Simulation summary

[r2SCAN+rVV10] ZrCl2 in C2/m: volume of the unit cell (Z = 4) = 267.4 Å³